DFT results

According to r2SCAN, KCuAsO4 [I-4] has a volume of 15.9 Å³/atom.
According to r2SCAN+rVV10 shifted to the HSE06 gap, AgGeCl3 [R3c] has a refractive index at long wavelengths of 1.99, an electronic permittivity of 3.96, a refractive index at 589 nm of 2.06, a birefringence at long wavelengths of 0.049, a birefringence at 589 nm of 0.059 and a Abbe number of 20.
According to r2SCAN, YNi [Cmcm] has a unscreened plasma energy of free electrons of 4.29 eV, a least unscreened plasma energy over polarisations of 3.25 eV, a lowest plasmon of 13.23 eV, a plasmonic quality −ε1/ε2 at 633 nm of 0.31, a sunlight absorbed by an opaque piece of 39 % and a daylight through a 10 nm film of 24 %.
At the r2SCAN level, ScPtAl5 [P4/mmm] shows a nearest neighbours (Pt–Al) of 2.54 Å, a nearest neighbours (Al–Al) of 2.81 Å and a nearest neighbours (Sc–Al) of 2.88 Å.
According to r2SCAN, Hf4Ni7Ge6 [Im-3m] has a mean Bader charge (Hf) of 1.67 e, a mean Bader charge (Ni) of -0.44 e and a mean Bader charge (Ge) of -0.60 e.
At the r2SCAN level, the Co2Ga2Ge(01-11) surface [P-3m1] (Ga termination above Co) shows a surface energy of 1.39 J/m2.
At the HSEsol level, B2 NiAl (applied [001]–[110] shear of +4.5%) shows a density of states within about 0.2 eV of the Fermi level of 0.293 states/eV per atom, a mean Fermi velocity of 9.790 10⁵ m/s, an energy relative to the unstrained cell of 9.266 meV/atom and a shear stress of 5.784 GPa.
At the r2SCAN level, the (11-20) surface of SrYMgZr2N5 [P3m1] shows a surface energy of 1.83 J/m2.
According to r2SCAN with spin–orbit coupling, ZrNBr [R-3m] has a valence spin splitting of 0.00 meV, a valence spin splitting coefficient α of 0.00 eV Å, a conduction spin splitting of 0.00 meV and a conduction spin splitting coefficient α of 0.00 eV Å.
According to r2SCAN with HSE06 band edges, a vacancy on the O sublattice in BiGaTeO6 [P312] (remark: further charges may be stable) has a zero phonon line (electron capture at charge +2) of 2.20 eV, a relaxation energy (electron capture at charge +2) of 1.54 eV, a mean phonon energy (electron capture at charge +2) of 44 meV, a lower bound on the Huang Rhys factor (electron capture at charge +2) of 35.0 and a classical barrier to nonradiative capture (electron capture at charge +2) of 0.07 eV.
At the r2SCAN level, BaPdPtAu3 [P-6m2] shows an energy of formation of -0.52 eV/atom.
At the PBEsol level, Y3TiN [Pm-3m] (remark: doubtful: two programs disagree under PBEsol) shows a net moment of 0.00 μB/atom.